Crystal & Symmetry & Case & Method & Remark & Result \\
\hline
BePt4S5 & I-4m2, No. 119 & - & r²SCAN & - & bulk modulus B 132 GPa \\
SrO2 & C2/c, No. 15 & n-type carriers & HSE06 + SOC & - & maximum S²σ/τ at 300 K 10 ×10¹⁰ W/(m K² s); maximum S²σ/τ at 600 K 25 ×10¹⁰ W/(m K² s); maximum S²σ/τ at 900 K 44 ×10¹⁰ W/(m K² s) \\
Mg7Au2In & I4/mmm, No. 139 & neutral magnesium vacancy defect (VMg) (2-fold site), 50-atom supercell, referenced to the pure elements & GGA-PBEsol & doubtful: a label or description may not fit the structure that was computed & formation energy E_f 1.2 eV \\
Si31.2Ca6O51.5N11.3 glass & - & - & r²SCAN+rVV10 & a learned potential made the glass & harmonic cV at 500 K 0.944 kJ/(kg K); harmonic cV at 600 K 1.00 kJ/(kg K) \\
MoOsB4 & P-6m2, No. 187 & - & r²SCAN & - & atomic volume 9 Å³ per atom \\
Li3VO4·8H2O & P1, No. 1 & - & r²SCAN+rVV10 and r²SCAN & signs depend on the cell's orientation & piezoelectric charge constant (d31) -0.1 pC/N; piezoelectric charge constant (d32) 0.5 pC/N; piezoelectric charge constant (d33) -1.2 pC/N; piezoelectric charge constant (d34) -4.6 pC/N; piezoelectric charge constant (d35) 5.4 pC/N; piezoelectric charge constant (d36) 0.5 pC/N \\
Y6Ge2PSe3 & C2/m, No. 12 & - & r²SCAN & - & centroid of the occupied P 3p PDOS (EF = 0) -3.17 eV; number of electrons in occupied 4p states per Se atom 4.7; centroid of the occupied Se 4p PDOS (EF = 0) -4.48 eV \\
SrCa5Mg4 & P4/mmm, No. 123 & - & r²SCAN & - & 400–700 nm absorption cross section per volume of a sphere in water in the small-particle limit 42 μm²/μm³; 700–1350 nm absorption cross section per volume of a sphere in water in the small-particle limit 6.9 μm²/μm³ \\
Fe4Al & I4/m & - & PET-OMat-S (machine-learned potential) & - & ΔHf -0.1 eV per atom \\
AlSb & - & - & DD-r²SCANH with spin-orbit coupling & - & DD-r2SCANH minimum direct gap minus fundamental gap 0.56 eV \\
YNiGa5 & P4/mmm, No. 123 & - & r²SCAN & - & bulk modulus B 89 GPa \\
Rb2MgMnF6 & P4/mmm, No. 123 & - & HSE & not the ground state & unit-cell parameter a 5.892 angstrom; c-axis lattice parameter 4.183 angstrom; crystallographic density Dx 4.164 g/cm³; mean distance to the closest neighbouring atom 2.222 angstrom; min. Mn–1NN distance 2.091 angstrom; longest Mn–neighbour distance in the first coordination sphere 2.155 angstrom \\
Nd4ZnSe3 & I4/mmm, No. 139 & - & r²SCAN & - & ρph(300 K) along the best-conducting direction (r2SCAN, SOC-corrected where applicable) 42.58 μΩ·cm \\
Ca5Au2In & I4/mcm, No. 140 & - & r²SCAN & - & computed SOC-corrected band gap 0.00 eV \\
Ti5CuZn4 & Pmma & - & r²SCAN & - & atomic volume 15 Å³ per atom \\
Sr2NdMn2O7 & I4/mmm, No. 139 & - & r²SCAN & - & modulus of rigidity 90 GPa; tensile modulus 228 GPa \\
K2LiAsO4 & C2/m, No. 12 & - & r²SCAN & - & nearest-neighbour As–O distance 1.69 angstrom; nearest-neighbour Li–O distance 1.92 angstrom; nearest-neighbour K–O distance 2.64 angstrom \\
Cr3AsN & I4/mcm & - & r²SCAN & - & 11 component of the elastic stiffness tensor in Voigt notation 331 GPa; 12 component of the elastic stiffness tensor in Voigt notation 78.7 GPa; 13 component of the elastic stiffness tensor in Voigt notation 61.6 GPa; 33 component of the elastic stiffness tensor in Voigt notation 315 GPa; 44 component of the elastic stiffness tensor in Voigt notation 75.1 GPa; 66 component of the elastic stiffness tensor in Voigt notation 91.0 GPa \\
Ba3CaSn2RuO10 & P-1, No. 2 & - & r²SCAN & the magnetic order is undecided & largest local moment 1.19 μ_B; Js 0.10 T; magnitude of the spin polarisation of the Fermi-level density of states 87 % \\
RbTcHCl6 & P1 & - & r²SCAN+rVV10 & - & number of electrons in occupied 3p states per Cl atom 5.4; Cl 3p-band center vs. VBM (occupied states) -2.41 eV \\
stannite-type Cu2FeSnSe4 & - & - & r²SCAN & - & bulk modulus B 64 GPa \\
LaY2Fe4Rh2GeSi5 & Cmcm, No. 63 & - & r²SCAN & - & atomic volume 17 Å³ per atom \\
FeNi5 & Cmmm, No. 65 & - & PET-OMat-S (machine-learned potential) & - & atomic volume 11 Å³ per atom \\
CaPd2Cu3 & P6/mmm, No. 191 & - & r²SCAN & - & ε2^inter(3 eV) 9.7; ε2^inter(5 eV) 5.0 \\
Be2Cd2STe3 & P-4m2, No. 115 & - & GGA-PBEsol & - & atomic volume 25 Å³ per atom \\
YPuI6 & C2, No. 5 & - & r²SCAN+rVV10 & - & in-plane electron effective mass 21 mₑ; density of states effective mass for electrons 12 mₑ; conduction band effective density of states Nc at 300 K 1e+21 per cm³; energy separation to the next conduction band of the same spin 0.00 eV; separation between Ec↑ and Ec↓ 1.43 eV; valence-band density-of-states effective mass 20 mₑ \\
α-AgVO3 & C2/c & - & HSE & - & computed smallest direct gap 3.35 eV; computed SOC-corrected band gap 3.09 eV \\
CuBS2 & I-42d, No. 122 & +1% (110) biaxial strain & r²SCAN & - & lowest zone-center optical phonon frequency (negative if imaginary) 101.5 cm^-1; mean high-frequency relative permittivity 7.769; isotropically averaged refractive index n(λ → ∞) 2.787 \\
rock-salt YP & Fm-3m & - & r²SCAN+rVV10 & - & net spin moment 0.0 μ_B/atom \\
ScTaP2 & P4/mmm & - & rev-vdW-DF2 & - & atomic volume 17 Å³ per atom \\
Y5ScSb6 & C2/m, No. 12 & - & r²SCAN+rVV10 & - & modulus of rigidity 40.7 GPa; tensile modulus 101 GPa; lateral contraction ratio ν 0.25; crystallographic density Dx 5.85 g/cm³; K 66.3 GPa; A^U 1.1 \\
Pt5Ag3 & Amm2 & - & r²SCAN & - & bandwidth of hyperbolic dispersion 0.00 eV; mean imaginary part of the interband dielectric function from 800 to 2500 nm 58 \\